| compound | symmetry | method | result |
|---|---|---|---|
| Li2CrH7 | Imm2 | r²SCAN | net magnetic moment 0.00 μB/formula unit |
| K2ZnO(O2) | Cmc21 | r²SCAN | net moment 0.00 μB/formula unit |
| CaNiCo2O6 | Cmcm | r²SCAN | magnetic moment 0.00 μB per formula unit |
| orthorhombic Ti2VB4 | Imm2, no. 44 | r²SCAN | total magnetic moment per formula unit 0.00 μB |